Fe3Al in Fm-3m; DFT (r2SCAN); unit-cell volume (Z = 4): 193.6 Å³
YTlSe2 in R-3m; DFT (r2SCAN); unit-cell volume (hexagonal axes): 349.8 Å³; number of formula units Z: 3
Pd; WC; unit-cell volume (4 atoms): 58.18 Å³
Ag2MnGeS4 in I-4, tetragonal; DFT (r2SCAN); unit-cell volume (Z = 2): 353.3 Å³; volume per atom: 22.08 Å³
Rb2HfBr2Cl4 in I4/mmm; r²SCAN+rVV10; unit-cell volume: 534.6 Å³; number of formula units Z: 2
TaPdAl in I4mm, tetragonal; r²SCAN+D3(BJ); unit-cell volume (Z = 2): 91.10 Å³; volume per atom: 15.18 Å³
MgO in P4_2/mnm, tetragonal; PET-MAD-S 1.6+D3(BJ) (machine-learned potential); unit-cell volume (Z = 4): 97.68 Å³; volume per atom: 12.21 Å³
Co4NiAl5 in P4/m, tetragonal; SevenNet-0 (machine-learned potential); unit-cell volume (Z = 1): 117.1 Å³
NpRh2Ge2 in I4/mmm, tetragonal; HISS; unit-cell volume (10 atoms): 177.9 Å³
L12 CrPt3; PET-OMat-S (machine-learned potential); unit-cell volume: 59.80 Å³; number of formula units Z: 1; volume per atom: 14.95 Å³
orthorhombic MnCoSi in Pnma, orthorhombic; DFT (r2SCAN); unit-cell volume: 144.0 Å³; number of formula units Z: 4; volume per atom: 12.00 Å³
NiMn6Pd in Pmm2; DFT-PBEsol (remark: doubtful); unit-cell volume (Z = 1): 87.90 Å³
SnZnTe2 in P-6m2, hexagonal; rev-vdW-DF2; unit-cell volume (8 atoms): 301.1 Å³
MgFe2O4 in Imma, orthorhombic; DFT (r2SCAN); unit-cell volume: 290.7 Å³; number of atoms in the cell: 28
LiTl2In3F12 in C2; r²SCAN+rVV10; unit-cell volume: 638.6 Å³; number of atoms in the cell: 36
Na2VI3F in Immm, orthorhombic; DFT (r2SCAN); unit-cell volume: 401.6 Å³; number of atoms in the cell: 14; volume per atom: 28.69 Å³